Calculated properties

Cs3K2CeF9 (P-3m1)
functional: r2SCAN
mh* (ab plane): 12 mₑ

Sn2GeS4 (#14)
functional: r2SCAN+rVV10
hole eff. mass (12° from a): 1.1 mₑ
hole effective mass at 12 degrees from the direction perpendicular to the ab plane: 1.5 mₑ
mh* (∥ b): 2.7 mₑ

Cs4Rb2SbAs (#187)
functional: r2SCAN+rVV10
mh* (ab plane): 1.9 mₑ
mh* along c: 1.9 mₑ

Mn2VO4 (#8)
functional: r2SCAN+U
mh at 4° to the (100) plane normal: 2.9 mₑ
hole effective mass at 4° from the c axis: 4.5 mₑ
mh* (∥ b): 7.5 mₑ

RbMnICl2 (#11)
functional: r2SCAN+U+rVV10
hole eff. mass (17° from [101]): 5.2 mₑ
mh* (∥ b): 7.3 mₑ
hole eff. mass (9° from [10−1]): 12 mₑ

KHoCr2O8 (#164)
functional: r2SCAN
mh* (ab plane): 2.2 mₑ
mh* along c: 33 mₑ

BiCuPdS3 (#19)
functional: r2SCAN
mh* (∥ b): 1.0 mₑ
mh* along c: 1.4 mₑ
effective hole mass parallel to a: 1.8 mₑ

BaMnSiSe4 (#11)
functional: r2SCAN+rVV10
mh* (∥ b): 0.39 mₑ
mh at 6° to the (100) plane normal: 4.4 mₑ
hole effective mass at 6° from the c axis: 6.1 mₑ

wurtzite-stannite Cu2CdGeS4 (Pmn21)
functional: r2SCAN
effective hole mass parallel to a: 0.54 mₑ
mh* along c: 1.8 mₑ
mh* (∥ b): 1.9 mₑ

LaCmCl6 (P-6)
functional: r2SCAN+rVV10
mh* (ab plane): 5.5 mₑ
mh* along c: 2.8 mₑ

AgSCl5 (Imma)
functional: r2SCAN+rVV10
mh* (∥ b): 2.1 mₑ
effective hole mass parallel to a: 2.4 mₑ
mh* along c: 2.8 mₑ

Tl2ThSnTe4 (#10)
functional: r2SCAN+rVV10
mh* (∥ b): 0.17 mₑ
hole eff. mass (13° from [101]): 0.26 mₑ
hole eff. mass (10° from [10−1]): 1.4 mₑ

SnGe2TeSe2 (#36)
functional: r2SCAN+rVV10
mh* along c: 0.087 mₑ
mh* (∥ b): 0.11 mₑ
effective hole mass parallel to a: 2.3 mₑ

La3AgSiS7 (#173)
functional: r2SCAN
mh* (ab plane): 1.9 mₑ
mh* along c: 5.8 mₑ

Cd2MnI6 (#162)
functional: r2SCAN+U+rVV10
mh* (ab plane): 1.5 mₑ
mh* along c: 3.4 mₑ

ZrTiO4 (zirconium titanate) (#65)
functional: r2SCAN
mh* (∥ b): 1.8 mₑ
effective hole mass parallel to a: 1.9 mₑ
mh* along c: 2.2 mₑ

(H3O)CF3SO3 (#14)
functional: r2SCAN+rVV10
mh* along c: 5.5 mₑ
mh* (∥ b): 12 mₑ

Cs2PuI4Br2 (#12)
functional: r2SCAN+rVV10
mh* (∥ b): 1.1 mₑ
hole effective mass at 17° from the c axis: 6.0 mₑ
mh at 17° to the (100) plane normal: 22 mₑ

Ho3GaS6 (Cmc21)
functional: r2SCAN
effective hole mass parallel to a: 0.37 mₑ
mh* along c: 0.90 mₑ
mh* (∥ b): 32 mₑ

SrSi6N8 (Imm2)
functional: r2SCAN
effective hole mass parallel to a: 0.82 mₑ
mh* (∥ b): 2.6 mₑ
mh* along c: 7.1 mₑ

K3PaU2As6 (C2/m)
functional: r2SCAN+rVV10
effective hole mass parallel to a: 1.6 mₑ
mh* (∥ b): 1.7 mₑ
hole effective mass mh* normal to the (001) plane: 22 mₑ

NaCoBr3 (#40)
functional: r2SCAN+U+rVV10
effective hole mass parallel to a: 0.96 mₑ
mh* along c: 19 mₑ

Cs2TlUCl8 (#10)
functional: r2SCAN+U
effective hole mass parallel to a: 1.5 mₑ
hole effective mass mh* normal to the (001) plane: 36 mₑ

TaMoS4 (Pm)
functional: r2SCAN+rVV10
mh* (∥ b): 0.78 mₑ
effective hole mass parallel to a: 0.84 mₑ
hole effective mass mh* normal to the (001) plane: 13 mₑ

K2CaNpSe4 (#10)
functional: r2SCAN+rVV10
mh* (∥ b): 0.59 mₑ
effective hole mass parallel to a: 3.1 mₑ
hole effective mass mh* normal to the (001) plane: 10 mₑ

TlGa2F9 (#150)
functional: r2SCAN
mh* (ab plane): 11 mₑ
mh* along c: 12 mₑ

Tl2SnClF5 (#107)
functional: r2SCAN+rVV10
mh* (ab plane): 1.0 mₑ
mh* along c: 16 mₑ

LaBi3S6 (#11)
functional: r2SCAN+rVV10
hole effective mass at 2° from the c axis: 0.65 mₑ
mh* (∥ b): 1.4 mₑ
mh at 2° to the (100) plane normal: 16 mₑ

La4Cu2ZnMoO12 (#12)
functional: r2SCAN
hole effective mass at 5 degrees from the direction perpendicular to the ab plane: 5.4 mₑ
hole eff. mass (5° from a): 12 mₑ
mh* (∥ b): 37 mₑ

Ag2SnTe2 (#15)
functional: r2SCAN+rVV10
hole effective mass at 7° from the c axis: 0.060 mₑ
mh* (∥ b): 0.66 mₑ
mh at 7° to the (100) plane normal: 0.78 mₑ

C18H34N4O10U (#2)
functional: r2SCAN+rVV10
hole eff. mass (11° from [10−1]): 3.7 mₑ
hole eff. mass (25° from [111]): 5.2 mₑ
hole eff. mass (15° from [1−10]): 17 mₑ

AlS (aluminium monosulfide) (#12)
functional: r2SCAN+rVV10
hole eff. mass (14° from a): 0.20 mₑ
mh* (∥ b): 3.2 mₑ
hole effective mass at 14 degrees from the direction perpendicular to the ab plane: 4.6 mₑ